{"compound": "SrFe2Ge2", "space_group": "C2/m", "method": "DFT-r2SCAN", "EFG V_zz (Ge) [×10²¹ V/m²]": 9.87, "Ge quadrupolar asymmetry parameter η_Q": 0.02, "unsigned quadrupole coupling constant (QCC) of Ge [MHz]": 46.8, "highest ν_NQR(Ge) [MHz]": 7.80}
{"compound": "eta-Zr₄Ru₂N", "method": "DFT-r2SCAN", "average Bader charge of Zr [e]": 1.47, "average Bader charge of Ru [e]": -1.99, "average Bader charge of N [e]": -1.89}
{"compound": "C₂H₂BClF₃N", "space_group": "P-1, No. 2", "method": "DFT-HSE06", "computed bandgap [eV]": 6.26}
{"compound": "Y₃RuSi₃", "space_group": "C2/m, No. 12", "system": "neutral ruthenium vacancy, Ru-rich", "method": "DFT-r2SCAN", "formation energy [eV]": 2.52}
{"compound": "SrAu₆Ge", "space_group": "R-3m, No. 166", "method": "DFT-r2SCAN", "volume [Å³/atom]": 22.1}
{"compound": "Mg4RhPt2", "space_group": "R-3m", "method": "DFT-r2SCAN", "NN Mg–Pt separation [angstrom]": 2.65, "NN Mg–Rh separation [angstrom]": 2.69}
{"compound": "diyttrium trisulfide", "space_group": "Pbcn, No. 60", "method": "r2SCAN+rVV10", "E_form [eV per atom]": -2.38, "measured": "Y2S3 (P21/m): formation enthalpy -1180 kJ/mol, or -2.446 eV/atom (298 K)"}
{"compound": "MnNiAl2", "space_group": "Pmma", "method": "DFT-r2SCAN", "B_0 [GPa]": 116}
{"compound": "CaAgF4", "space_group": "I4/mcm", "method": "DFT-HSE06", "largest unsigned sphere-projected magnetic moment among silver sites [Bohr magnetons]": 0.63}
{"compound": "Ag₂CdSiTe₂Se₂", "space_group": "C2, No. 5", "system": "nitrogen substitutional on tellurium, under the most favorable growth conditions for the defect", "method": "r2SCAN+rVV10 with HSE06 band edges", "midgap formation energy [eV]": 3.24}
{"compound": "CoAg₃Zn₄ (110) surface", "space_group": "P4/mmm, No. 123", "system": "film thickness 4.0 Å", "method": "DFT-HSE06", "net magnetization [μ_B/atom]": 0.22}
{"compound": "Y₂RuIrAl", "space_group": "Imm2, No. 44", "method": "DFT-r2SCAN", "ε_2^inter(3 eV)": 17, "ε_2^inter(5 eV)": 7.0}
{"compound": "silver metagermanate", "space_group": "P2₁2₁2₁, No. 19", "method": "DFT-r2SCAN", "remark": "signs depend on the cell's orientation", "d14 coefficient [pC/N]": 0.6, "d25 coefficient [pC/N]": -5.0, "d36 coefficient [pC/N]": 10.1}
{"compound": "Na2Ni2MnO6", "space_group": "C2/m", "method": "r2SCAN+U", "conduction-band effective mass [m0]": 4.60}
{"compound": "Sb4Se3Te3", "space_group": "Cm", "method": "rev-vdW-DF2", "E_form [eV per atom]": -0.21}
{"compound": "MnFeAlS₄", "space_group": "P4₁22, No. 91", "method": "DFT-r2SCAN", "slope of ln(magnetic moment) vs. ln(volume)": 0.40, "bulk modulus of elasticity [GPa]": 81.2}